First-principles data

Fe3NiSb12 (R-3) | r2SCAN | spin polarisation at Fermi level -1 %
Pd5Pt6Au (Immm) | r2SCAN | spin polarisation at Fermi level -18 %